Simulation summary

SnNi2Np2 (P4/mbm, tetragonal) / r2SCAN / volume of the unit cell (Z = 2): 201.6 Å³
Cu2Ge (P-62m) / PET-OMat-S (machine-learned potential) / volume of the unit cell (Z = 3): 121.5 Å³